Calculated properties

According to r2SCAN, the S–Li complex (S_{O}–Liᵢ) in m-HfO₂ (remark: a level of S_O–Li_i may be missing) has a pair binding energy for S_{O}²⁺ + Liᵢ⁺ -> (S_{O}–Liᵢ)³⁺ (energy cost of separating the pair) of -0.24 eV and a pair binding energy for S_{O}⁰ + Liᵢ⁺ -> (S_{O}–Liᵢ)⁺ (energy cost of separating the pair) of 0.08 eV. At the r2SCAN level, the Sn–Zn complex (Sn_{Ga}–Zn_{Ga}) in α-GaN shows a pair binding energy for Sn_{Ga}⁺ + Zn_{Ga}⁻ -> (Sn_{Ga}–Zn_{Ga})⁰ (energy cost of separating the pair) of 0.48 eV. At the HSE06 level, the C–C complex (C_{O}–C_{O}) in alpha-quartz SiO₂ (remark: C_O–C_O(-4) may not be converged) shows a pair binding energy for C_{O}²⁻ + C_{O}²⁻ -> (C_{O}–C_{O})⁴⁻ (energy cost of separating the pair) of -2.33 eV. According to r2SCAN, the Mg–H complex (Mg_{Al}–Hᵢ) in sapphire (Al₂O₃) has a pair binding energy for Mg_{Al}⁻ + Hᵢ⁺ -> (Mg_{Al}–Hᵢ)⁰ (energy cost of separating the pair) of 0.76 eV and a pair binding energy for Mg_{Al}⁻ + Hᵢ⁻ -> (Mg_{Al}–Hᵢ)²⁻ (energy cost of separating the pair) of -0.33 eV.